Calculated properties

MgNi₂F₆ (P4₂/mnm), temperature: 300, grain: 20 by Boltzmann equation in the hybrid HSE06 (remark: without scattering by spins) → mean phonon thermal conductivity at 300 K from Boltzmann transport with the HSE06 hybrid functional 12.86 W/(m·K), lattice contribution to the thermal conductivity at 300 K, minimized over direction (Boltzmann equation, HSE06 hybrid functional) 11.48 W/(m·K), anisotropy factor κ_lat(max)/κ_lat(min) at T = 300 K from the BTE with the HSE06 hybrid functional 1.36, directionally averaged HSE06 κL at 300 K with 20 nm grains 5.88 W/(m·K)
Cs3InSb2 (Immm), temperature: 300 by Boltzmann equation in the hybrid HSE06 → mean phonon thermal conductivity at 300 K from Boltzmann transport with the HSE06 hybrid functional 0.24 W/(m·K), lattice contribution to the thermal conductivity at 300 K, minimized over direction (Boltzmann equation, HSE06 hybrid functional) 0.22 W/(m·K), anisotropy factor κ_lat(max)/κ_lat(min) at T = 300 K from the BTE with the HSE06 hybrid functional 1.21, mean frequency-normalised phonon linewidth at 300 K from HSE06 Boltzmann transport 6.98 %, off-diagonal share of the lattice thermal conductivity at 300 K in an HSE06 BTE calculation 27.44 %